| Crystal | Symmetry | Functional | Remark | Bulk-to-shear modulus ratio | Longitudinal sound velocity v$_{L}$ [km/s] | S-wave velocity V$_{S}$ [km/s] | Average acoustic velocity [km/s] | Debye temperature θ$_{D}$ [K] | Minimum phonon thermal conductivity [W/(m·K)] |
|---|---|---|---|---|---|---|---|---|---|
| GdPd$_{2}$Ge$_{2}$ | I4/mmm, tetragonal | r2SCAN meta-GGA | metallic, and in good metals electrons carry most of the heat | 2.97 | 4.35 | 2.10 | 2.36 | 266 | 0.68 |